Computed values

AgInSeTe (space group R3m) by HSE06 -> bandgap calculated with spin–orbit coupling (SOC) 0.00 eV
Ca2(Se2O5)(SeO3) (space group P-1), Y on Ca's site, site 2i at 0.26 0.54 0.65, in the growth that favours it most by r²SCAN with HSE06 band edges (remark: further charges may be stable) -> defect formation energy with EF halfway between the VBM and CBM 0.52 eV